(010) RbPrCdTe3 surface (Cmcm, #63), atoms: as cut by r2SCAN+rVV10 (remark: 4f levels left out) -> surface ionization potential (semilocal DFT) 2.94 eV, surface electron affinity (semilocal DFT) 1.21 eV
(11-2) Ho2MgGeO6 surface (P2_1/c, #14), against: GaAs by r2SCAN meta-GGA (remark: 4f levels left out) -> surface ionization potential (semilocal DFT) 7.40 eV, surface electron affinity (semilocal DFT) 1.70 eV
(010) diaspore-type gallium oxyhydroxide surface by r2SCAN+rVV10 -> surface ionization potential (semilocal DFT) 7.90 eV, surface electron affinity (semilocal DFT) 3.53 eV
(110) chalcopyrite lithium gallium telluride surface (I-42d, #122), atoms: as cut by r2SCAN+rVV10 -> surface ionization potential (semilocal DFT) 5.27 eV, surface electron affinity (semilocal DFT) 3.32 eV